Q: What does r²SCAN give for Ca2Cu2Ag [P4/mbm, No. 127]?
A: The ε_1 at 633 nm is -12 and the optical dielectric constant (imaginary part, 633 nm) is 7.8.

Task: estimate the r2SCAN+rVV10 result for arsenic(III) selenide (As2Se3) [P-31c, No. 163].
Answer: ε_1 at 633 nm 23 and optical dielectric constant (imaginary part, 633 nm) 32

Q: What does r²SCAN give for CaAlSn2 [I4/mmm, No. 139]?
A: The ε_1 at 633 nm is 3.9 and the optical dielectric constant (imaginary part, 633 nm) is 21.

Task: estimate the r²SCAN result for ZrTaNi6 [P-6m2, No. 187].
Answer: ε_1 at 633 nm 12 and optical dielectric constant (imaginary part, 633 nm) 33